Crystal & Symmetry & Method & Remark & Magnetic moment per formula unit [μB] \\
\hline
orthorhombic NiSO$_4$ & Pnma, #62 & r2SCAN+U & - & 0.00 \\
tetragonal AlPt$_8$PdCo$_4$Fe$_2$ & P4/mmm, #123 & DFT-r2SCAN & the magnetic order is undecided & 17.29 \\
SrMoO3 & Imma & DFT-r2SCAN & - & 0.00 \\
cubic InFe$_2$Ge & Fm$\bar{3}$m, #225 & DFT (LDA) & not the ground state & 0.00 \\
cubic Na$_3$OCl & Pm$\bar{3}$m, #221 & r2SCAN+rVV10 & - & 0.00 \\
orthorhombic Rh$_6$VO$_{24}$P$_5$ & Imm2, #44 & DFT-r2SCAN & - & 0.00 \\
triclinic NiHCl$_4$ & P$\bar{1}$, #2 & r2SCAN+U+rVV10 & - & 0.00 \\
monoclinic Sb$_2$F$_7$ & P2$_1$/m, #11 & r2SCAN+rVV10 & - & 0.00 \\
antiperovskite SnYb$_3$O & Pm$\bar{3}$m, #221 & r2SCAN+rVV10 & - & 0.00 \\
rhombohedral Mn$_2$LiIO$_6$ & R3, #146 & DFT-r2SCAN & another spin order may be lower & 2.0 \\
orthorhombic Tl$_3$Sm$_4$Si$_2$ & Cmmm, #65 & DFT-PBEsol & 4f moments left out & 0.00 \\